Calculated properties

Compound; Space group; System; Functional; Remark; Result
InVP2O8; C2/m, No. 12; evaluated at temperature T = 300 K; r2SCAN+U; -; "phonon thermal conductivity along the a axis 8.8 W/(m K); κL along b 14 W/(m K); κph ∥ c 9.4 W/(m K)"
VCo3; Pm-3m; at 600 K; DFT-r2SCAN; "metallic, and in good metals electrons carry most of the heat; the lattice part leaves out scattering by electrons, so may be too high"; "lattice thermal conductivity (kL) 22 W/(m K); isotopically pure lattice thermal conductivity 22 W/(m K); lattice thermal conductivity at a grain size of 100 nm 19 W/(m K); phononic thermal diffusivity 6.0 mm²/s; constant-volume volumetric heat capacity ρc_v 3.74 MJ/(m³ K); anharmonic phonon line width in % of frequency (heat-capacity-weighted average) 0.77"
CrSO4F; C2/c, No. 15; evaluated at temperature T = 300 K; r2SCAN+U; -; "lattice thermal conductivity (kL) 6.1 W/(m K); isotopically pure lattice thermal conductivity 6.1 W/(m K); lattice thermal conductivity at a grain size of 100 nm 4.3 W/(m K); phononic thermal diffusivity 2.6 mm²/s; constant-volume volumetric heat capacity ρc_v 2.37 MJ/(m³ K); anharmonic phonon line width in % of frequency (heat-capacity-weighted average) 2.3"
calcium metatantalate; Pnma, No. 62; evaluated at temperature T = 600 K; DFT-r2SCAN; -; "lattice thermal conductivity (kL) 3.2 W/(m K); isotopically pure lattice thermal conductivity 3.2 W/(m K); lattice thermal conductivity at a grain size of 100 nm 2.8 W/(m K); phononic thermal diffusivity 1.0 mm²/s; constant-volume volumetric heat capacity ρc_v 3.08 MJ/(m³ K); anharmonic phonon line width in % of frequency (heat-capacity-weighted average) 4.7"
Gd3SbO3; C2/m, No. 12; evaluated at temperature T = 600 K; DFT-r2SCAN; -; "phonon thermal conductivity along the a axis 1.2 W/(m K); κL along b 1.9 W/(m K); κph ∥ c 1.1 W/(m K)"
potassium hexaiodorhenate; P21/c, No. 14; evaluated at temperature T = 300 K; r2SCAN+rVV10; -; "phonon thermal conductivity along the a axis 0.29 W/(m K); κL along b 0.34 W/(m K); κph ∥ c 0.33 W/(m K)"
TiMn2O6; P-31m, No. 162; evaluated at temperature T = 300 K; r2SCAN+U; -; "phonon thermal conductivity along the a axis 16 W/(m K); κL along b 16 W/(m K); κph ∥ c 14 W/(m K)"
CuLa2N2F2; I4/mmm, No. 139; evaluated at temperature T = 300 K; DFT-r2SCAN; "metallic, and in good metals electrons carry most of the heat; the lattice part leaves out scattering by electrons, so may be too high"; "lattice thermal conductivity (kL) 5.5 W/(m K); isotopically pure lattice thermal conductivity 5.5 W/(m K); lattice thermal conductivity at a grain size of 100 nm 4.0 W/(m K); phononic thermal diffusivity 2.2 mm²/s; constant-volume volumetric heat capacity ρc_v 2.45 MJ/(m³ K); anharmonic phonon line width in % of frequency (heat-capacity-weighted average) 3.0"
NdVO4; I41/amd; at 300 K; DFT-r2SCAN; -; "phonon thermal conductivity along the a axis 8.3 W/(m K); κL along b 8.3 W/(m K); κph ∥ c 11 W/(m K)"
InNi2BiO6; R3, No. 146; evaluated at temperature T = 300 K; r2SCAN+U; -; "lattice thermal conductivity (kL) 12 W/(m K); isotopically pure lattice thermal conductivity 12 W/(m K); lattice thermal conductivity at a grain size of 100 nm 5.6 W/(m K); phononic thermal diffusivity 4.1 mm²/s; constant-volume volumetric heat capacity ρc_v 2.84 MJ/(m³ K); anharmonic phonon line width in % of frequency (heat-capacity-weighted average) 1.5"
alpha-zirconium; -; evaluated at temperature T = 600 K; DFT-r2SCAN; "metallic, and in good metals electrons carry most of the heat; by r2SCAN, their part is 17 W/(m K) at 300 K; the lattice part leaves out scattering by electrons, so may be too high"; "lattice thermal conductivity (kL) 6.0 W/(m K); isotopically pure lattice thermal conductivity 6.2 W/(m K); lattice thermal conductivity at a grain size of 100 nm 5.3 W/(m K); phononic thermal diffusivity 3.5 mm²/s; constant-volume volumetric heat capacity ρc_v 1.75 MJ/(m³ K); anharmonic phonon line width in % of frequency (heat-capacity-weighted average) 2.8"
double perovskite tricalcium tungstate; -; evaluated at temperature T = 300 K; DFT-r2SCAN; -; "lattice thermal conductivity (kL) 2.6 W/(m K); isotopically pure lattice thermal conductivity 2.6 W/(m K); lattice thermal conductivity at a grain size of 100 nm 2.1 W/(m K); phononic thermal diffusivity 1.0 mm²/s; constant-volume volumetric heat capacity ρc_v 2.54 MJ/(m³ K); anharmonic phonon line width in % of frequency (heat-capacity-weighted average) 4.3"
AgAsSeO6; P312, No. 149; evaluated at temperature T = 600 K; DFT-r2SCAN; -; "phonon thermal conductivity along the a axis 4.1 W/(m K); κL along b 4.1 W/(m K); κph ∥ c 0.80 W/(m K)"
YGaO3; C2/c; at 600 K; DFT-r2SCAN; -; "lattice thermal conductivity (kL) 3.0 W/(m K); isotopically pure lattice thermal conductivity 3.0 W/(m K); lattice thermal conductivity at a grain size of 100 nm 2.4 W/(m K); phononic thermal diffusivity 1.0 mm²/s; constant-volume volumetric heat capacity ρc_v 2.89 MJ/(m³ K); anharmonic phonon line width in % of frequency (heat-capacity-weighted average) 3.8"
MgNiSiO4; Pnma; at 600 K; r2SCAN+U; -; "lattice thermal conductivity (kL) 5.2 W/(m K); isotopically pure lattice thermal conductivity 5.2 W/(m K); lattice thermal conductivity at a grain size of 100 nm 4.2 W/(m K); phononic thermal diffusivity 1.4 mm²/s; constant-volume volumetric heat capacity ρc_v 3.61 MJ/(m³ K); anharmonic phonon line width in % of frequency (heat-capacity-weighted average) 3.0"
monoclinic β-molybdenum(VI) oxide; -; evaluated at temperature T = 600 K; DFT-r2SCAN; -; "phonon thermal conductivity along the a axis 2.4 W/(m K); κL along b 2.4 W/(m K); κph ∥ c 4.5 W/(m K)"